Computed values

| Formula | Symmetry | Functional | Result |
|---|---|---|---|
| Br2SSi2 | #12 | r2SCAN+rVV10 | volume of the unit cell 568.0 Å³; number of formula units Z 4 |
| antifluorite Na2Se | Fm-3m | LAK | unit cell volume 307.7 Å³; number of formula units Z 4 |
| Bi2CuO6 | #87 | DFT-r2SCAN | cell volume 1161 Å³; number of formula units Z 8; volume per atom 16.12 Å³ |
| Al2Co8NbTi | #156 | SevenNet-l3i5 (machine-learned potential) | cell volume V 145.5 Å³; number of atoms in the cell 12 |
| Pb6SSe2Te3 | #8 | GFN1-xTB (tight binding) | volume of the unit cell (24 atoms) 657.9 Å³; volume per atom 27.41 Å³ |
| S2Sc3Te2 | #12 | DFT-PBEsol | unit cell volume 317.5 Å³; number of atoms in the cell 14 |
| CaCl2 | #136 | MACE-MPA-0 (machine-learned potential) | volume of the conventional unit cell (6 atoms) 175.5 Å³ |
| HfO2 | #29 | DFT (LDA) | cell volume V (Z = 4) 127.7 Å³; volume per atom 10.64 Å³ |
| MnSiY | #62 | DFT-r2SCAN | cell volume V (Z = 4) 230.3 Å³; volume per atom 19.19 Å³ |
| Ag2SiO3 | Cmcm | DFT-PBEsol | unit cell volume 341.0 Å³; number of formula units Z 4 |
| MoNiP8 | #163 | DFT-r2SCAN | conventional cell volume (Z = 2) 295.0 Å³ |
| NbO12Sn2Ta3 | #1 | HSE12s | cell volume (18 atoms) 230.6 Å³; volume per atom 12.81 Å³ |